DFT results

tetragonal LaO₄V by DFT-r2SCAN → unit cell volume 364.9 Å³, number of atoms in the cell 24, volume per atom 15.20 Å³